{"compound": "TbMo6Se8", "space_group": "R-3", "method": "r2SCAN", "plasma frequency [eV]": 1.24, "rms Fermi velocity [×10⁵ m/s]": 1.51, "resistivity times mean free path [×10⁻¹⁶ Ω m²]": 51.7, "lowest plasma frequency [eV]": 0.86, "highest plasma frequency [eV]": 1.77, "resistivity times mean free path along best axis [×10⁻¹⁶ Ω m²]": 25.8}
{"compound": "Gd on Cd2SeTe(001)", "method": "r²SCAN with HSE06 band edges", "remark": "this method failed a lab check: a barrier's change between two contacts on one III–V crystal; this method failed a lab check: a barrier's change between two nitrides or other such compounds on Si or Ge; 4f levels left out", "electron barrier [eV]": -0.07, "hole barrier [eV]": 1.16}
{"compound": "V4MoSn", "space_group": "Cmmm", "method": "r2SCAN", "resistivity times mean free path along worst axis [×10⁻¹⁶ Ω m²]": 23.0}
{"compound": "MgRhPd14", "space_group": "Amm2", "method": "r2SCAN", "mean Bader basin volume (Mg) [Å³]": 5.2, "mean Bader basin volume (Rh) [Å³]": 16.4, "mean Bader basin volume (Pd) [Å³]": 15.6}
{"compound": "Fm-3m Cs2PbCl6(111) on Fd-3m Si(100), fit 3", "method": "r²SCAN+rVV10 with HSE06 band edges", "valence offset (film less substrate) [eV]": -2.30, "conduction offset (film less substrate) [eV]": -0.997}
{"compound": "BaZnOSe", "space_group": "Cmcm", "method": "GW (G0W0@r²SCAN)", "calculated band gap [eV]": 3.54}
{"compound": "Hf2GeP", "space_group": "P63/mmc", "method": "r2SCAN", "remark": "metallic, and in good metals electrons carry most of the heat", "bulk over shear modulus": 1.80, "longitudinal sound speed [km/s]": 4.81, "transverse sound speed [km/s]": 2.72, "mean sound speed [km/s]": 3.02, "Debye temperature [K]": 337, "minimum lattice thermal conductivity [W/(m K)]": 0.80}
{"compound": "Ti3Bi", "space_group": "P21/m", "method": "r2SCAN", "elastic constant (C44) [GPa]": 28.4, "elastic constant (C55) [GPa]": 39.8, "elastic constant (C66) [GPa]": 65.5, "elastic constant (C15) [GPa]": 22.5, "elastic constant (C25) [GPa]": -18.0, "elastic constant (C35) [GPa]": -6.3}
{"compound": "Mn3RuS6", "space_group": "R-3", "method": "r2SCAN", "volume [Å³ per atom]": 17.2}
{"compound": "Rb2Li2SiO4", "space_group": "P-1", "system": "point defect F_O, Wyckoff 2i, x = 0.23, y = 0.21, z = 0.9, growth conditions giving the defect its lowest formation energy", "method": "r²SCAN with HSE06 band edges", "formation energy with Fermi level in mid gap [eV]": 0.21}
{"compound": "Gd3CuSiS7", "space_group": "P63", "method": "r2SCAN", "energy above hull [meV/atom]": 0.0, "cohesive energy [eV/atom]": 5.20, "density [g/cm³]": 5.31}
{"compound": "Te_Si at the Ti5Si3(10-11)/Si(001) interface", "system": "1.69×10¹⁴ atoms/cm²", "method": "r2SCAN", "remark": "the contact is strongly strained; a lone dopant may differ; an idealized interface; this method failed its lab check", "energy relative to the main interface site (in place of Si, in the interior of Si) [eV]": 1.25, "energy relative to the main interface site (in place of Si, in the seventh atomic layer of Si) [eV]": 1.18, "energy relative to the main interface site (in place of Si, in the third atomic layer of Si) [eV]": 0.15, "energy relative to the main interface site (in place of Si, in the second atomic layer of Si) [eV]": 0.00, "energy relative to the main interface site (in place of Si, in the first atomic layer of Si) [eV]": 0.17, "energy relative to the main interface site (in place of Si, in the fourth atomic layer of Ti5Si3) [eV]": 0.15}